According to DFT-r2SCAN, tetragonal Ag4WO4 (I4/mmm, No. 139) has a unit-cell volume of 255.5 Å³ and a number of atoms in the cell of 18.
At the SevenNet-0 (machine-learned potential) level, trigonal PtCuAl2 (P3m1, No. 156) shows a unit-cell volume (4 atoms) of 60.26 Å³ and a volume per atom of 15.06 Å³.
According to DFT (LDA), cubic BaSrTi2O6 (Fm-3m, No. 225) has a unit-cell volume of 477.9 Å³, a number of atoms in the cell of 40 and a volume per atom of 11.95 Å³.
According to DFT-PBEsol, monoclinic LaV2O6 (C2/m, No. 12) has a unit-cell volume of 271.7 Å³ and a number of atoms in the cell of 18.
According to DFT (LDA), hexagonal SiC (P-6m2, No. 187) has a unit-cell volume of 42.52 Å³ and a number of formula units Z of 2.
At the PET-OMat-S (machine-learned potential) level, SrNiPdSi (P-6m2) shows a unit-cell volume of 160.3 Å³, a number of atoms in the cell of 8 and a volume per atom of 20.04 Å³.
At the BEEF-vdW level, Mg2ZnHgSe4 (Cm) shows a unit-cell volume of 439.0 Å³ and a number of formula units Z of 2.
At the PET-OMat-S (machine-learned potential) level, CoAu5In2Bi2 (P3m1) shows a unit-cell volume (10 atoms) of 223.9 Å³.
According to vdW-DF2, Si8P7N (Cm) has a unit-cell volume of 669.8 Å³ and a number of formula units Z of 2.
At the DFT-PBEsol level, tetragonal Ta2Mo (I4/mmm, No. 139) shows a unit-cell volume of 100.5 Å³ and a number of atoms in the cell of 6.
At the DFT-r2SCAN level, cuprite (Cu2O) shows a unit-cell volume of 77.07 Å³ and a number of atoms in the cell of 6.
According to PET-OMat-S (machine-learned potential), hexagonal ordered Co2In0.5Ga0.5 (P-6m2, No. 187) has a unit-cell volume (6 atoms) of 78.21 Å³ and a volume per atom of 13.04 Å³.
According to DFT (LDA), trigonal InGaSb2 (P3m1, No. 156) has a unit-cell volume of 123.0 Å³ and a number of formula units Z of 1.
According to DFT-r2SCAN, tetragonal UNSe (P4/nmm, No. 129) has a unit-cell volume of 104.3 Å³, a number of formula units Z of 2 and a volume per atom of 17.39 Å³.
According to DFT (LDA), tetragonal Ti2Ru3AgAl2 (P4/mmm, No. 123) has a unit-cell volume of 111.4 Å³, a number of atoms in the cell of 8 and a volume per atom of 13.93 Å³.
At the DFT-r2SCAN level, orthorhombic Sc3S4 (Cmmm, No. 65) shows a unit-cell volume of 279.2 Å³ and a number of atoms in the cell of 14.
At the revTPSS level, tetragonal Cd4ZnTe5 (I-4m2, No. 119) shows a unit-cell volume of 672.0 Å³ and a number of formula units Z of 2.
According to DFT-r2SCAN, rhombohedral Ba2Pt6GeB (R-3m, No. 166) has a unit-cell volume (hexagonal axes) of 581.7 Å³ and a number of formula units Z of 3.
According to DFT-r2SCAN, Ru2Si (P63/mmc) has a unit-cell volume (Z = 2) of 79.05 Å³ and a volume per atom of 13.17 Å³.
According to DFT-r2SCAN, zircon ScVO4 has a unit-cell volume (Z = 4) of 281.3 Å³ and a volume per atom of 11.72 Å³.
At the DFT-r2SCAN level, tetragonal Ag4Au5Bi (P4/mmm, No. 123) shows a unit-cell volume of 187.9 Å³ and a number of formula units Z of 1.
At the GFN1-xTB (tight binding) level, orthorhombic SnSi11 (C222, No. 21) shows a unit-cell volume (Z = 2) of 412.3 Å³.
At the EAM (force field) level, orthorhombic CoNiAgCu (Pmm2, No. 25) shows a unit-cell volume (Z = 1) of 52.29 Å³.
At the DFT-PBEsol level, monoclinic Y4O3S3 (Pm, No. 6) shows a unit-cell volume of 183.7 Å³ and a number of formula units Z of 1.